PbZn3S2Se2 in Cmm2
functional: HSE06
volume of the unit cell (16 atoms): 387.9 Å³

BeZn3O4 in Cm
functional: LDA
volume of the unit cell (16 atoms): 161.4 Å³

monoclinic Bi$_{2}$Sb$_{4}$SeTe$_{8}$ in Cm, No. 8
functional: r2SCAN+D3(BJ)
volume of the unit cell (Z = 2): 989.3 Å³

tetragonal Al$_{3}$Cu$_{2}$Ni$_{2}$ in I4mm, No. 107
functional: PET-OMat-S (machine-learned potential)
volume of the unit cell (Z = 2): 173.0 Å³

rucklidgeite (Bi$_{2}$PbTe$_{4}$)
functional: rev-vdW-DF2
volume of the unit cell (hexagonal axes): 728.6 Å³
number of atoms in the cell: 21
volume per atom: 34.70 Å³

trigonal Mo$_{2}$SSe$_{2}$Te in P3m1, No. 156
functional: PET-OMAD-S+D3(BJ) (machine-learned potential)
volume of the unit cell: 114.1 Å³
number of formula units Z: 1

orthorhombic Zr$_{2}$Sr$_{2}$P$_{3}$Cl$_{3}$ in Amm2, No. 38
functional: PET-OMat-S (machine-learned potential)
volume of the unit cell (20 atoms): 505.3 Å³

hexagonal HfCuLa$_{3}$Se$_{7}$ in P6$_{3}$, No. 173
functional: r²SCAN
volume of the unit cell: 646.1 Å³
number of atoms in the cell: 24
volume per atom: 26.92 Å³

Hg3Ga3Sb2AsTe3 in Cm
functional: GGA-PBEsol
remark: doubtful: it relaxed to a cell whose proportions differ from the given one's by over 8%
volume of the unit cell (24 atoms): 724.5 Å³

tetragonal Pt$_{4}$Rh$_{4}$V in I4/mmm, No. 139
functional: r²SCAN
volume of the unit cell: 256.7 Å³
number of formula units Z: 2
volume per atom: 14.26 Å³

tetragonal In$_{4}$NPAs$_{2}$ in I$\bar{4}$, No. 82
functional: GGA-PBEsol
volume of the unit cell (Z = 2): 378.0 Å³

2H-LiNbSe2 in P63/mmc
functional: r²SCAN
volume of the unit cell (Z = 2): 145.8 Å³

tetragonal BiAuCa in P4/nmm, No. 129
functional: OFR2
volume of the unit cell (Z = 2): 158.4 Å³
volume per atom: 26.39 Å³

WB2 in R-3m
functional: LDA
volume of the unit cell (hexagonal axes): 83.62 Å³
number of formula units Z: 3

Cu(IO3)2 in P21/m
functional: r2SCAN+rVV10
volume of the unit cell: 252.9 Å³
number of formula units Z: 2
volume per atom: 14.05 Å³

trigonal InGa$_{5}$P$_{3}$Bi$_{3}$ in P3m1, No. 156
functional: r²SCAN
volume of the unit cell (12 atoms): 320.1 Å³

D022 Al$_{3}$Ta
functional: MACE-MPA-0 (machine-learned potential)
volume of the unit cell (8 atoms): 122.3 Å³
volume per atom: 15.28 Å³

Ag5Cu in Amm2
functional: GGA-PBEsol
volume of the unit cell: 190.5 Å³
number of atoms in the cell: 12
volume per atom: 15.88 Å³

CaTiPd4P4 in C2/m, #12
functional: GGA-PBE
volume of the unit cell (20 atoms): 322.5 Å³
volume per atom: 16.12 Å³

InGa2BAs4 in Pmm2
functional: CAM-B3LYP
volume of the unit cell: 171.5 Å³
number of formula units Z: 1

trigonal CO$_{2}$ in P3$_{1}$21, No. 152
functional: SevenNet-l3i5+D3(BJ) (machine-learned potential)
volume of the unit cell (Z = 3): 67.64 Å³

TmRhSi3 in Cmmm
functional: r²SCAN
volume of the unit cell: 345.0 Å³
number of formula units Z: 4
volume per atom: 17.25 Å³

YNbPt2Sn2 in Pmn21
functional: r²SCAN
volume of the unit cell (12 atoms): 263.6 Å³
volume per atom: 21.97 Å³

rhombohedral MnNi$_{2}$Co$_{2}$ in R$\bar{3}$m, No. 166
functional: PET-OMat-S (machine-learned potential)
volume of the unit cell (hexagonal axes): 162.7 Å³
number of formula units Z: 3

monoclinic ScY$_{3}$P$_{4}$ in P2/c, No. 13
functional: r²SCAN
volume of the unit cell (16 atoms): 351.0 Å³
volume per atom: 21.94 Å³

cubic GaRbH$_{4}$ in F$\bar{4}$3m, No. 216
functional: r²SCAN
volume of the unit cell (Z = 4): 430.2 Å³
volume per atom: 17.93 Å³

orthorhombic PdPtSi in Pnma, No. 62
functional: PET-OMAD-S (machine-learned potential)
volume of the unit cell: 170.8 Å³
number of formula units Z: 4

tetragonal Pd$_{9}$TaSc$_{2}$ in P4/mmm, No. 123
functional: r²SCAN
volume of the unit cell (12 atoms): 186.0 Å³
volume per atom: 15.50 Å³

rhombohedral Sr$_{3}$As$_{2}$O$_{8}$ in R$\bar{3}$m, No. 166
functional: GGA-PBE
volume of the unit cell (hexagonal axes, 39 atoms): 696.2 Å³

Li2Ca4Si2O9 in I-42m
functional: r²SCAN
volume of the unit cell (34 atoms): 408.3 Å³

monoclinic Mo$_{4}$WNb$_{2}$Ta in P2/m, No. 10
functional: HSE06
volume of the unit cell (Z = 1): 130.0 Å³

orthorhombic Zn$_{2}$Hg$_{2}$MgTe$_{5}$ in Imm2, No. 44
functional: HSE06
volume of the unit cell: 648.3 Å³
number of atoms in the cell: 20